DFT results

Formula  Space group  System  Method  Isomer shift against α-iron (Fe) [mm/s]  Quadrupole splitting (Fe) [mm/s]
cubic La6FeBi2 intermetallic  Fm-3m  Mössbauer signal from 57Fe nuclei  r²SCAN+rVV10  -0.61  0.00